{"compound": "CaSiBr6", "space_group": "R-3", "method": "DFT (PBEsol)", "unit cell volume (hexagonal axes) [Å³]": 667.7, "number of atoms in the cell": 24}
{"compound": "SbPS2", "space_group": "C2/c", "method": "r2SCAN+D4", "unit cell volume [Å³]": 839.4, "number of formula units Z": 8, "volume per atom [Å³]": 26.23}
{"compound": "W2Mo2CrN5", "space_group": "P3m1", "method": "DFT (PBEsol)", "unit cell volume (Z = 1) [Å³]": 96.04, "volume per atom [Å³]": 9.604}
{"compound": "NbZr2Ru4Ge2Si2", "space_group": "Immm", "method": "r2SCAN+D3(BJ)", "unit cell volume [Å³]": 341.1, "number of formula units Z": 2}
{"compound": "CuIn2Ge2N5", "space_group": "Pbcn", "method": "DFT (r2SCAN)", "unit cell volume [Å³]": 540.4, "number of formula units Z": 4}
{"compound": "SbSI", "space_group": "Pnma", "method": "SevenNet-0+D3(BJ) (machine-learned potential)", "unit cell volume (12 atoms) [Å³]": 347.2}
{"compound": "LaInSb2Te6", "space_group": "Imm2", "method": "SG4", "unit cell volume [Å³]": 632.8, "number of atoms in the cell": 20}
{"compound": "CsY3Sb2Te2", "space_group": "R-3m", "method": "r2SCAN+rVV10", "unit cell volume (hexagonal axes, Z = 3) [Å³]": 816.5, "volume per atom [Å³]": 34.02}
{"compound": "HfZrW4", "space_group": "F-43m", "method": "hybrid DFT (HSE06)", "unit cell volume [Å³]": 439.1, "number of formula units Z": 4}
{"compound": "C14 ScFe2", "method": "BLYP", "unit cell volume (Z = 4) [Å³]": 173.4, "volume per atom [Å³]": 14.45}
{"compound": "Sn3SiS4Te4", "space_group": "P1", "method": "r2SCAN+D3(BJ)", "unit cell volume [Å³]": 387.7, "number of atoms in the cell": 12}
{"compound": "MnNi2Sb", "space_group": "P4_2/mmc", "method": "DFT (LDA)", "remark": "not the ground state", "unit cell volume (16 atoms) [Å³]": 214.1, "volume per atom [Å³]": 13.38}